First-principles data

Within r²SCAN+rVV10, RbSbTe3Zn (#63) is found to have a wavelength of the dip in R(λ) of 450 nm and a dip reflectivity R_dip of 41 %.

Cu5In7La (#44) was studied in DFT-r2SCAN, where its d_NN(Cu–In) equals 2.69 Å, its first-neighbor distance r(Cu–Cu) equals 2.71 Å, its first-neighbor distance r(In–In) equals 2.96 Å and its d_NN(La–In) equals 3.19 Å.

AgGa8 (#139) was studied in DFT-r2SCAN, where its density of states at the Fermi level equals 0.36 per eV per atom.

Ca3CdS4 (Pmmm) was studied in DFT-HSE06, where its computed band gap equals 3.18 eV.

RuSc3Zn8 (#160) was studied in DFT-r2SCAN, where its rigidity modulus equals 66.2 GPa, its Young's modulus of elasticity equals 163 GPa, its Poisson ratio (ν) equals 0.23, its theoretical density equals 6.78 g/cm3, its modulus of hydrostatic compression equals 102 GPa and its elastic anisotropy (universal index) equals 0.02.

Within r²SCAN+rVV10 shifted to the HSE06 gap, Cs2Hg2GeBr4 (I4/mmm) is found to have a computed energy difference ΔE (absorption onset minus band gap) of 0.37 eV, a direct optical absorption onset E_onset at 10 μm⁻¹ of 0.61 eV and a limiting efficiency of a 0.5-micrometre-thick solar cell based on the direct absorption spectrum of 2.3 %.

H8IrO8Sr2 (#14) was studied in DFT-r2SCAN, where its main component V_zz of the EFG tensor at Sr equals -5.65 ×10²¹ V/m², its Sr-site field-gradient asymmetry parameter equals 0.52, its absolute value of eQV_zz/h at the strontium nucleus equals 41.7 MHz and its maximum strontium nuclear quadrupole resonance (NQR) frequency equals 6.79 MHz.

Within PET-OMat-S (machine-learned potential), CuTaZn2 (#99) is found to have a K_0 of 120 GPa.

Within r²SCAN + SOC, hole carriers in HfMg2N4Ti (#10) (remark: The undoped crystal's own electrons and holes change the coefficient by 10 μV/K or more up to 10¹⁸ per cm³ at 900 K, and the second set's often at heavier doping and lower temperature too. Those values hang on the gap, and on giving electrons and holes the same relaxation time. r2SCAN usually makes a gap too narrow. HSE06 gives these bands a gap of 1.54 eV) is found to have a maximum S²σ/τ at 300 K of 15 ×10¹⁰ W/(m K² s), a maximum S²σ/τ at 600 K of 44 ×10¹⁰ W/(m K² s) and a maximum S²σ/τ at 900 K of 74 ×10¹⁰ W/(m K² s).

ScHf2N (P2/m) was studied in DFT-r2SCAN, where its cell volume per atom equals 16.9 A^3/atom.

Within RPBE, a Ni3RhSi4(011) slab (#11) (no spin) is found to have a surface energy γ of 1.50 J m-2.

Ba6AgAu2N (R3) was studied in DFT-r2SCAN, where its PDOS(E_F) of barium 5d orbitals per eV per atom of Ba equals 0.79, its PDOS(E_F) of silver 4d orbitals per eV per atom of Ag equals 0.014, its PDOS(E_F) of gold 5d orbitals per eV per atom of Au equals 0.029 and its PDOS(E_F) of nitrogen 2p orbitals per eV per atom of N equals 0.21.

Li3SiTe3 (C2/m) was studied in r²SCAN+rVV10, where its cell volume per atom equals 25.9 A^3/atom.

Electrons in the conduction band of AlGaO3 (#155) was studied in HSE06 + SOC, where its Seebeck coefficient at 600 K and a carrier concentration of 1e+18 cm⁻³ equals -443 μV K⁻¹, its Seebeck coefficient at 600 K and a carrier concentration of 1e+19 cm⁻³ equals -250 μV K⁻¹ and its Seebeck coefficient at 600 K and a carrier concentration of 1e+20 cm⁻³ equals -91 μV K⁻¹.

Within DFT-r2SCAN, Fe2Ga9 (#14) is found to have a cell volume per atom of 15.7 A^3/atom.

CoBe4Si (F-43m) was studied in DFT-r2SCAN, where its theoretical density equals 4.08 g/cm3, its formation energy with respect to competing phases equals 24 meV/atom, its cohesive energy (E_coh) equals 4.25 eV/atom and its density of states at the Fermi energy equals 0.27 per eV per atom.

P63/mmc Re(0001) on P-3m1 Sm2O2Se(01-11) was studied in r²SCAN+rVV10 (remark: this method failed a lab check: work of separation), where its work of separation W_sep equals 1.54 J m-2.

Within DFT-r2SCAN, Se substituting for P in BaMnP (#129) (1 in 8) is found to have a DOS near E_F (about ±0.4 eV) of 0.582 states/eV per atom, a spin polarization near the Fermi level of -26.17 %, a cell spin magnetic moment of 13.86 μB and a maximum local spin moment of 2.100 μB.

Within r²SCAN+rVV10, amorphous 53.8Ta2O5·46.2TiO2 (remark: a learned potential made the glass) is found to have an average Z*(O) of -2.55 e, an average Z*(Ta) of 6.38 e and an average Z*(Ti) of 5.11 e.

AgCrPd4 (#47) was studied in DFT-r2SCAN, where its n(Cr 3d) per atom summed over filled states equals 4.8, its chromium 3d band centre (filled states only, Fermi level at zero) equals -1.81 eV, its n(Pd 4d) per atom summed over filled states equals 9.4, its palladium 4d band centre (filled states only, Fermi level at zero) equals -2.47 eV, its n(Ag 4d) per atom summed over filled states equals 9.8 and its silver 4d band centre (filled states only, Fermi level at zero) equals -4.30 eV.

Within DFT-r2SCAN, CaCoZnGa2 (P4/mmm) is found to have a T_C of 332 K, a T_MFA of 455 K, an asymptotic Curie temperature of 455 K and a spin-wave bandwidth of 351 meV.

Se2V (#205) (double counting: following, bands: r2scan, kelvin: 600) was studied in r²SCAN+DMFT at 600 K, paramagnetic, where its gap in the paramagnetic DMFT spectral function equals 1.4 eV, its largest persistent on-site moment along one axis in the paramagnetic DMFT solution equals 2.96 μB and its largest equal-time local moment ⟨m_z²⟩^(1/2) from dynamical mean-field theory (DMFT) equals 3.12 μB.

F6GeO18S6Se2Te2 (#2) was studied in r²SCAN+D4, where its theoretical density equals 3.10 g/cm3 and its formation energy with respect to competing phases equals 35 meV/atom.

Within DFT-HSE06, a-Al0.51Si0.44La0.05O1.36N0.24 (remark: a learned potential made the glass) is found to have a computed electronic gap counting tail states of 4.718 eV.